Calculated properties

NbReSe4 (Pm) by rVV10 → unit cell volume (6 atoms) 129.7 Å³
Ba2AuAlGe2 (barium gold aluminum germanide) (Imm2) by PBE → unit-cell volume (12 atoms) 346.9 Å³